{"compound": "Nb5Hf", "space_group": "C2/m", "system": "under uniaxial strain of -1.5% in the [100] direction", "method": "HSE06 hybrid DFT", "remark": "without LO-TO splitting", "maximum zone-center phonon frequency (no LO-TO splitting) [cm⁻¹]": 206}
{"compound": "MgZn7O8", "space_group": "P3m1", "system": "interstitial H", "method": "r2SCAN with HSE06 band edges", "charge-state transition level (0/+1) referenced to the VBM [eV]": 2.77, "charge-state transition level (0/+1) under the CBM [eV]": 0.04}
{"compound": "Ca8PdAu2", "space_group": "Cm", "method": "r2SCAN meta-GGA", "average Bader charge of Ca [e]": 1.09, "average Bader charge of Pd [e]": -2.88, "average Bader charge of Au [e]": -2.92}
{"compound": "Ti2Ge", "space_group": "P63/mmc", "method": "r2SCAN meta-GGA", "color coordinate L*": 77, "CIELAB a*": -3, "CIE 1976 b* coordinate": 3, "colour coordinate C* (CIELAB)": 4}